DFT results

1. MgSn4Te5 (R-3m): r²SCAN+rVV10 F_vib(50 K) 15 meV atom⁻¹, F_vib(100 K) 6 meV atom⁻¹, F_vib(200 K) -26 meV atom⁻¹, F_vib(298 K) -71 meV atom⁻¹, F_vib(600 K) -252 meV atom⁻¹, F_vib(1000 K) -553 meV atom⁻¹
2. Hf3TiS8 (R-3m): r²SCAN+rVV10 shifted to the HSE06 gap ordinary index n_o at 589 nm (E ⊥ c) 3.66, c-axis refractive index at 589 nm 2.91
3. LaTiSn (P4/nmm): r2SCAN magnitude of the La spin magnetic moment with spin-orbit coupling 0.26 Bohr magnetons, magnitude of the Ti spin magnetic moment with spin-orbit coupling 1.00 Bohr magnetons, spin contribution to the total magnetic moment with SOC 0.38 μB per formula unit
4. ZrIrCu (Cmcm): r2SCAN rigidity modulus 64.4 GPa, tensile modulus 173 GPa, Poisson ratio (ν) 0.35, volumetric mass density 11.7 g/cm3, hydrostatic bulk modulus 186 GPa, universal anisotropic index 0.21